First-principles data

H<sub>3</sub>O<sub>2</sub> (C2/c)
functional: r²SCAN+rVV10 shifted to the HSE06 gap
direct absorption onset at α = 1 μm⁻¹: 6.73 eV
calculated offset of the absorption onset above the band gap: 0.43 eV
direct absorption onset at α = 10 μm⁻¹: 9.36 eV
optical absorption coefficient for vertical transitions at a wavelength of 589 nm: 0.00 per μm
theoretical maximum power conversion efficiency of a 0.5 μm thick solar cell from direct absorption: 0.0 %

HgCd<sub>2</sub>S<sub>2</sub>Se (R3m)
functional: DFT-r2SCAN
cell volume per atom: 26.8 Å3/atom

HfGaS (P4/nmm)
functional: rev-vdW-DF2
formation energy: -1.15 eV per atom

MoO<sub>0.067</sub>Te<sub>1.933</sub> (P6<sub>3</sub>/mmc), chemically disordered alloy
functional: DFT-HSE06
calculated electronic band gap E<sub>g</sub> with SOC included: 1.20 eV
calculated smallest direct gap: 1.42 eV
calculated bowing parameter b of the energy gap: 0.86 eV